Computed values

## antimony pentoxide [C2/c]
PBEsol results
cell volume V (Z = 4): 325.9 Å³

## stannite Cu2CdSnSe4 [I-42m]
PBEsol results
volume of the conventional unit cell (Z = 2): 384.0 Å³

## Zr5Pt3C [P6_3/mcm]
r2SCAN results
volume of the unit cell: 320.0 Å³
number of atoms in the cell: 18
volume per atom: 17.78 Å³

## LiGaAl2O2N2 [Pmc21]
HSE06 results
volume of the conventional unit cell (Z = 2): 167.7 Å³

## silicon carbide [I-4m2]
r2SCAN results
volume of the unit cell (Z = 10): 213.7 Å³

## Hf4C3O [Cmmm]
r2SCAN results
volume of the unit cell (Z = 2): 197.0 Å³

## ZrTa2C3 [I4/mmm]
PBEsol results
cell volume V: 137.5 Å³
number of atoms in the cell: 12

## HgZnSe2 [P3m1]
PET-OMAD-S (machine-learned potential) results
conventional cell volume: 101.7 Å³
number of formula units Z: 1

## NaLiGa2Te4 [I-4]
r2SCAN results
volume of the conventional unit cell: 515.7 Å³
number of formula units Z: 2

## RaSi5PN9 [Cm]
r2SCAN results
volume of the conventional unit cell: 379.2 Å³
number of atoms in the cell: 32

## LaNiAuGa [R3m]
r2SCAN results
unit cell volume (hexagonal axes, Z = 3): 245.4 Å³

## Cs2Na2SeTe [P4mm]
WC results
volume of the conventional unit cell: 215.4 Å³
number of formula units Z: 1

## IrIn31Sb32 [Cm]
r2SCAN+rVV10 results
volume of the conventional unit cell: 4399 Å³
number of atoms in the cell: 128

## PbSe [Pm-3m]
PBE results
unit cell volume (2 atoms): 54.16 Å³

## calcium gallate [Fd-3m]
r2SCAN results
unit cell volume (Z = 8): 655.8 Å³

## Na3Pd2Hg3 [I-42d]
r2SCAN results
volume of the conventional unit cell (Z = 4): 637.8 Å³

## ordered In0.125Ga0.375Al0.5Sb0.5As0.5 [P1]
PBEsol results
volume of the unit cell: 423.5 Å³
number of atoms in the cell: 16

## Hg2Ge2O5 [C2/m]
HSE06 results
volume of the conventional unit cell (18 atoms): 285.5 Å³

## zinc telluride
PBEsol results
volume of the conventional unit cell (Z = 4): 223.5 Å³

## ZrIrSn [P-62c]
LAK results
volume of the unit cell: 357.5 Å³
number of formula units Z: 6
volume per atom: 19.86 Å³

## TaAsBr [R3m]
PBE+D3(BJ) results
unit cell volume (hexagonal axes): 194.2 Å³
number of atoms in the cell: 9

## NaLi3B2F10 [C2/m]
BEEF-vdW results
volume of the conventional unit cell: 365.9 Å³
number of atoms in the cell: 32

## ScCu5 [F-43m]
r2SCAN-L results
unit-cell volume: 322.8 Å³
number of atoms in the cell: 24
volume per atom: 13.45 Å³

## C8H8N2O [P-1]
r2SCAN+rVV10 results
conventional cell volume: 335.9 Å³
number of formula units Z: 2